{"formula": "MgRh3Sn2", "sg": "Cmmm", "xc": "r²SCAN", "plasma frequency [eV]": 4.75, "rms Fermi velocity [×10⁵ m/s]": 6.85, "resistivity times mean free path [×10⁻¹⁶ Ω m²]": 16.1, "lowest plasma frequency [eV]": 3.50, "highest plasma frequency [eV]": 6.32, "resistivity times mean free path along best axis [×10⁻¹⁶ Ω m²]": 9.42}
{"formula": "Bi3Cu2Sb3O14", "sg": "R-3m", "xc": "HSE06", "sizes of the largest moments within atomic spheres (Cu) [μB]": 0.80}
{"formula": "Cs4SrU3O12", "sg": "Im-3m", "xc": "r²SCAN", "energy above hull [meV/atom]": 23, "cohesive energy [eV/atom]": 5.75, "density [g/cm³]": 7.18, "formation energy with spin-orbit coupling [eV/atom]": -3.031}
{"formula": "Sc2Mg2Ru", "sg": "I4/mmm", "xc": "r²SCAN", "colour CIELAB (L*)": 80, "colour CIELAB (a*)": 0.00, "colour CIELAB (b*)": 6, "colour CIELAB (C*)": 6}
{"formula": "MgGa2SnN4", "sg": "I-42m", "xc": "r2SCAN + spin-orbit coupling", "undoped conductivity over relaxation time (a, 900 K) [×10¹⁸ per Ω m s]": 0.00035, "undoped conductivity over relaxation time (c, 900 K) [×10¹⁸ per Ω m s]": 0.00035}
{"formula": "InGaAs2 channel with an a-Ti0.6Nb0.4O2.2 dielectric", "xc": "dielectric-dependent PBE0", "remark": "a learned potential made the glass; this method failed its lab check", "computed insulator gap [eV]": 5.002}
{"formula": "Ti3Pt4", "sg": "I4/mmm", "case": "uniaxially strained by +1.6% along [100], zero transverse strain", "xc": "PET-MAD-S 1.6 (machine-learned potential)", "remark": "without LO-TO splitting", "top optical phonon [cm-1]": 243}
{"formula": "SrSc2Mg9", "sg": "R-3m", "xc": "r²SCAN", "shear modulus [GPa]": 26.9, "Young's modulus [GPa]": 65.7, "Poisson ratio": 0.22, "density [g/cm³]": 2.16, "hydrostatic bulk modulus [GPa]": 38.9, "universal anisotropy index": 0.06}